| formula | symmetry | case | functional | result |
|---|---|---|---|---|
| Sc2SeS2 | Immm, orthorhombic | electrons | HSE06 + SOC | maximum S²σ/τ at 300 K 17 ×10¹⁰ W/(m K² s); maximum S²σ/τ at 600 K 47 ×10¹⁰ W/(m K² s); maximum S²σ/τ at 900 K 77 ×10¹⁰ W/(m K² s) |
| Li3MnFe2(BO3)3 | P1, triclinic | - | HSE | calculated direct band gap 3.58 eV |